Hf2NiPt9 (space group P4/mmm) by DFT (r2SCAN) => number of electrons in occupied 5d states per Hf atom 2.9, DOS-weighted average of E − E_F over occupied Hf 5d states -3.88 eV, number of electrons in occupied 3d states per Ni atom 8.5, DOS-weighted average of E − E_F over occupied Ni 3d states -2.72 eV, number of electrons in occupied 5d states per Pt atom 8.9, DOS-weighted average of E − E_F over occupied Pt 5d states -3.59 eV
ordered Mg0.5Zn0.5Cu2In (space group #123) by DFT (r2SCAN) => number of electrons in occupied 5p states per In atom 3.3, DOS-weighted average of E − E_F over occupied In 5p states -3.62 eV